- Cu4Sb3SnSr2 (space group P-4m2): r2SCAN single-crystal elastic constant C11 94.2 GPa, single-crystal elastic constant C12 52.7 GPa, single-crystal elastic constant C13 51.4 GPa, single-crystal elastic constant C33 103 GPa, single-crystal elastic constant C66 35.4 GPa
- AuP3Pr2 (space group Pnma): r2SCAN single-crystal elastic constant C11 135 GPa, single-crystal elastic constant C12 55.1 GPa, single-crystal elastic constant C13 67.0 GPa, single-crystal elastic constant C22 152 GPa, single-crystal elastic constant C23 42.1 GPa, single-crystal elastic constant C33 103 GPa
- MnPd4Bi (space group C2/m): r2SCAN single-crystal elastic constant C44 32.7 GPa, single-crystal elastic constant C55 14.6 GPa, single-crystal elastic constant C66 33.5 GPa, single-crystal elastic constant C15 9.8 GPa, single-crystal elastic constant C25 -13.7 GPa, single-crystal elastic constant C35 -10.9 GPa
- C22H28Cd2Cl2N4O6 (space group P-1): r2SCAN+rVV10 single-crystal elastic constant C45 1.5 GPa, single-crystal elastic constant C46 -0.4 GPa, single-crystal elastic constant C56 1.3 GPa